Calculations on ZrVSbO7 in P2_1, #4 with r²SCAN+rVV10 yield a cell volume V (Z = 2) of 285.8 Å³.
With r2SCAN, we obtain for ZrIn2 in I4_1/amd, #141 a cell volume V (Z = 8) of 531.5 Å³ and a volume per atom of 22.15 Å³.
Calculations on HfZrMo2O10 in P-1, #2 with PBEsol (remark: doubtful: it relaxed to a cell whose proportions differ from the given one's by over 8%) yield a cell volume V of 240.2 Å³ and a number of formula units Z of 1.
Calculations on VTe2 in Pnnm with r²SCAN+rVV10 yield a cell volume V of 157.6 Å³ and a number of formula units Z of 2.
With PBE, we obtain for BaMn3Sn6 in Cmcm, #63 a cell volume V of 955.2 Å³ and a number of atoms in the cell of 40.
With vdW-DF2, we obtain for FePtZnCu in I-4m2, #119 a cell volume V (8 atoms) of 118.0 Å³.
Calculations on In2TeSe in P-3m1, #164 with r²SCAN+D3(BJ) yield a cell volume V of 262.0 Å³ and a number of formula units Z of 2.
With r2SCAN, we obtain for LiCdAs in P6_3mc, #186 a cell volume V (6 atoms) of 123.7 Å³.
Calculations on In2GeSiO7 in Cm, #8 with SevenNet-l3i5 (machine-learned potential) yield a cell volume V (22 atoms) of 284.0 Å³ and a volume per atom of 12.91 Å³.
Calculations on Zn2InGaO5 in R3m, #160 with r2SCAN yield a cell volume V (hexagonal axes, 27 atoms) of 316.4 Å³.
Calculations on Y2Sc4GaN7 in R3m with PBE yield a cell volume V (hexagonal axes, 42 atoms) of 511.4 Å³.
With MACE-MPA-0 (machine-learned potential), we obtain for BaZn2Al in Cmcm, #63 a cell volume V (Z = 4) of 406.2 Å³ and a volume per atom of 25.39 Å³.
Calculations on Ba5Hg in C2/m, #12 with r2SCAN yield a cell volume V (24 atoms) of 1373 Å³ and a volume per atom of 57.22 Å³.
With LDA, we obtain for BiSb7 in R3m a cell volume V (hexagonal axes, Z = 3) of 731.0 Å³ and a volume per atom of 30.46 Å³.
Calculations on MgCu2VTe4 in I-42m, #121 with PET-OMat-S (machine-learned potential) yield a cell volume V of 457.8 Å³ and a number of atoms in the cell of 16.
With PBE, we obtain for Ni3Cu4Al8 in Pm-3m, #221 a cell volume V of 199.9 Å³ and a number of atoms in the cell of 15.
Calculations on Zr3MoSi4 in Pm with PBE yield a cell volume V of 134.3 Å³ and a number of atoms in the cell of 8.
With r2SCAN, we obtain for PdAs in Fm-3m, #225 a cell volume V of 139.9 Å³, a number of atoms in the cell of 8 and a volume per atom of 17.49 Å³.
Calculations on Zn2TiO4 (zinc orthotitanate) in P-3m1, #164 with CAM-B3LYP yield a cell volume V of 161.7 Å³ and a number of atoms in the cell of 14.
Calculations on Tl2In10Ge3Te19 in C2, #5 with r²SCAN+rVV10 yield a cell volume V (Z = 2) of 2385 Å³.
With r2SCAN, we obtain for Ta6FeAs2 in P-62m, #189 a cell volume V of 147.1 Å³, a number of atoms in the cell of 9 and a volume per atom of 16.34 Å³.
Calculations on FePtNi10 in C2/m, #12 with r²SCAN+rVV10 yield a cell volume V of 263.9 Å³, a number of formula units Z of 2 and a volume per atom of 10.99 Å³.
Calculations on CsCr3O8 in P-3, #147 with r2SCAN yield a cell volume V of 195.8 Å³, a number of formula units Z of 1 and a volume per atom of 16.32 Å³.
With PBE, we obtain for rhombohedral antimony a cell volume V (hexagonal axes) of 194.8 Å³, a number of atoms in the cell of 6 and a volume per atom of 32.47 Å³.
With SG4, we obtain for Au4AgGa in Cmmm, #65 a cell volume V of 200.0 Å³ and a number of formula units Z of 2.
With r²SCAN+rVV10, we obtain for NiCoTe3 in I4_1/amd, #141 a cell volume V (Z = 16) of 1749 Å³.
Calculations on CaSr3S4 in P4/mmm, #123 with PET-OMat-S (machine-learned potential) yield a cell volume V (8 atoms) of 214.5 Å³ and a volume per atom of 26.82 Å³.
With r²SCAN+rVV10, we obtain for C6H6N2O4 in Pc a cell volume V of 317.5 Å³, a number of atoms in the cell of 36 and a volume per atom of 8.820 Å³.
Calculations on InGa3AlAs2Sb3 in Cm, #8 with r2SCAN yield a cell volume V of 548.6 Å³ and a number of atoms in the cell of 20.
Calculations on HfFe5B2 in Immm, #71 with r2SCAN yield a cell volume V of 176.6 Å³, a number of atoms in the cell of 16 and a volume per atom of 11.04 Å³.
With PBEsol, we obtain for Mg2NiCu in Fm-3m a cell volume V of 229.2 Å³ and a number of formula units Z of 4.
Calculations on CoPd4 in I4/mmm with r2SCAN yield a cell volume V (Z = 2) of 142.3 Å³.